Calculated properties

r2SCAN+rVV10 predicts that AlZn₃As₃ (P2/m, #10) has a volume of the unit cell of 291.9 Å³ and a number of atoms in the cell of 14.